DFT results

Calculations on MoPt2-type Ni2V (face: (0 1 0)) with r2SCAN meta-GGA yield a Wulff-shape surface energy Σγ_hkl A_hkl/ΣA_hkl of 2.78 J m-2, a flatness of the equilibrium crystal habit of 1.09, an elongation of the equilibrium morphology of 1, a sphericity of the Wulff shape of 0.95, an E_f of a 5 nm nanoparticle of 0.019 eV atom⁻¹ and an area fraction of {010} facets in the Wulff shape of 3 %. Calculations on cubic Al2CuRh [Fm-3m] with r2SCAN meta-GGA yield a Wulff-shape surface energy Σγ_hkl A_hkl/ΣA_hkl of 1.50 J m-2, a flatness of the equilibrium crystal habit of 1, an elongation of the equilibrium morphology of 1, a sphericity of the Wulff shape of 0.92 and an E_f of a 5 nm nanoparticle of -0.514 eV atom⁻¹. Calculations on Ta3Te2 [I4/mmm] with r2SCAN+D4 yield a Wulff-shape surface energy Σγ_hkl A_hkl/ΣA_hkl of 0.43 J m-2, a fractional area of the dominant set of symmetry-equivalent faces on the Wulff polyhedron of 70 %, a flatness of the equilibrium crystal habit of 5.09, an elongation of the equilibrium morphology of 1, a sphericity of the Wulff shape of 0.62 and an E_f of a 5 nm nanoparticle of -0.172 eV atom⁻¹. With r2SCAN+U, we obtain for Ni3TeO6 [Ia-3] a Wulff-shape surface energy Σγ_hkl A_hkl/ΣA_hkl of 1.24 J m-2, a flatness of the equilibrium crystal habit of 1, an elongation of the equilibrium morphology of 1, a sphericity of the Wulff shape of 0.92 and an E_f of a 5 nm nanoparticle of -1.121 eV atom⁻¹. Calculations on trigonal Zr3NaTe6 [P-31m] with r2SCAN+rVV10 yield a Wulff-shape surface energy Σγ_hkl A_hkl/ΣA_hkl of 0.389 J m-2, a fractional area of the dominant set of symmetry-equivalent faces on the Wulff polyhedron of 35 %, a flatness of the equilibrium crystal habit of 1.93, an elongation of the equilibrium morphology of 1, a sphericity of the Wulff shape of 0.85 and an E_f of a 5 nm nanoparticle of -0.980 eV atom⁻¹. Calculations on tetragonal Fe11YSi [P4/nmm] with r2SCAN meta-GGA yield a Wulff-shape surface energy Σγ_hkl A_hkl/ΣA_hkl of 1.34 J m-2, a fractional area of the dominant set of symmetry-equivalent faces on the Wulff polyhedron of 57 %, a flatness of the equilibrium crystal habit of 2.51, an elongation of the equilibrium morphology of 1 and an E_f of a 5 nm nanoparticle of 0.060 eV atom⁻¹. Calculations on monoclinic RbSi2P3 [C2/c] with r2SCAN meta-GGA yield a Wulff-shape surface energy Σγ_hkl A_hkl/ΣA_hkl of 0.45 J m-2, a fractional area of the dominant set of symmetry-equivalent faces on the Wulff polyhedron of 48 %, a flatness of the equilibrium crystal habit of 1.89, an elongation of the equilibrium morphology of 1.05, a sphericity of the Wulff shape of 0.81 and an E_f of a 5 nm nanoparticle of -0.348 eV atom⁻¹.